Computed values

crystal  space group  functional  result
C₆H₂F₄  P2₁/c  DFT (LDA)  conventional cell volume (24 atoms) 234.8 Å³; volume per atom 9.781 Å³
CaOsO₂Te  P4/mmm  DFT-PBE  unit-cell volume (5 atoms) 92.66 Å³; volume per atom 18.53 Å³
PmPd₇As₂  Fm3̄m  DFT-r2SCAN  cell volume V (120 atoms) 2000 Å³; volume per atom 16.67 Å³
Hg₃Ga₂Te₅Br₂  Amm2  vdW-DF-cx  unit cell volume 778.8 Å³; number of formula units Z 2; volume per atom 32.45 Å³
MnFe₂N  I4/mmm  DFT-r2SCAN  unit cell volume 87.68 Å³; number of atoms in the cell 8
HgO  R3m  DFT-PBEsol  unit cell volume (hexagonal axes) 314.2 Å³; number of formula units Z 9
AgPuCl₆  R3̄  r²SCAN+U  volume of the conventional unit cell (hexagonal axes) 659.3 Å³; number of atoms in the cell 24
ZnAlSbTe  Pmc2₁  DFT-r2SCAN  volume of the unit cell (Z = 4) 464.5 Å³
In₂AlP₃  Imm2  DFT-PBE  conventional cell volume 294.6 Å³; number of formula units Z 2
Ge₄SSe₃  Pm  rev-vdW-DF2  unit cell volume 189.3 Å³; number of formula units Z 1; volume per atom 23.66 Å³
CdNiO₂  R3̄m  r²SCAN+U  cell volume V (hexagonal axes, Z = 3) 132.1 Å³
KHf₂N₃  P3̄m1  DFT-r2SCAN  volume of the conventional unit cell 83.16 Å³; number of formula units Z 1; volume per atom 13.86 Å³